First-principles data

formula  space group  theory  result
tetragonal CaFe₉Si₂  No. 141  GGA-PBE  unit cell volume 624.0 Å³; number of atoms in the cell 48
InGa3As2Sb2  R3m  LDA  unit cell volume (hexagonal axes) 633.5 Å³; number of formula units Z 3
monoclinic Li₂In₂GeS₆  No. 9  GGA-PBE  unit cell volume 1041 Å³; number of formula units Z 4; volume per atom 23.65 Å³
face-centered cubic Pd  -  GGA-PBEsol  unit cell volume 58.24 Å³; number of atoms in the cell 4
orthorhombic Tl₂Fe₂Ge₂O₇  No. 40  PBE+U  unit cell volume (Z = 4) 849.7 Å³; volume per atom 16.34 Å³
tetragonal LiInSe₂  No. 115  r²SCAN+D3(BJ)  unit cell volume (4 atoms) 102.6 Å³; volume per atom 25.64 Å³
triclinic MoW₃Rh₈  No. 2  MACE-MPA-0 (machine-learned potential)  unit cell volume (24 atoms) 350.1 Å³
monoclinic RaBaN₂H₂  No. 11  r²SCAN  unit cell volume 224.2 Å³; number of atoms in the cell 12; volume per atom 18.68 Å³
orthorhombic Ru₃Ni  No. 25  BLYP  unit cell volume 55.28 Å³; number of atoms in the cell 4
ScAgSe2  P212121  LDA  unit cell volume 328.8 Å³; number of atoms in the cell 16
SrFeO4  I41/a  r²SCAN+U+rVV10  unit cell volume (24 atoms) 324.7 Å³
Si2C3  C2/m  GFN1-xTB (tight binding)  unit cell volume 208.8 Å³; number of formula units Z 4
RaAg2Tl  Cmcm  r²SCAN  unit cell volume (16 atoms) 489.1 Å³
W3Mo2S5Se5  Cm  r²SCAN+D3(BJ)-ATM  unit cell volume 586.5 Å³; number of formula units Z 2; volume per atom 19.55 Å³
Ca2Pt3Ga  R-3m  r²SCAN  unit cell volume (hexagonal axes) 333.0 Å³; number of formula units Z 3
hexagonal AgAl  No. 194  GGA-PBEsol  unit cell volume 64.89 Å³; number of formula units Z 2; volume per atom 16.22 Å³
monoclinic NaLi₂BeAlS₄  No. 12  r²SCANh  unit cell volume (Z = 4) 683.3 Å³; volume per atom 18.98 Å³
hexagonal AlBNP  No. 187  rVV10  unit cell volume (4 atoms) 64.65 Å³
Zr2SiGe  Pmmm  PW91  unit cell volume 76.09 Å³; number of atoms in the cell 4
trigonal Rh₂CuAl₂  No. 156  GGA-PBE  unit cell volume 76.64 Å³; number of formula units Z 1; volume per atom 15.33 Å³
LiAgB2C2  Imm2  PET-OMAD-S (machine-learned potential)  unit cell volume 215.9 Å³; number of atoms in the cell 24
PbZn4S5  I4/mmm  r²SCAN  unit cell volume (20 atoms) 372.9 Å³
ScGeSb  P4/nmm  r²SCAN+rVV10  unit cell volume 127.2 Å³; number of atoms in the cell 6
tetragonal ScAu₄  No. 87  GGA-PBEsol  unit cell volume (10 atoms) 172.2 Å³; volume per atom 17.22 Å³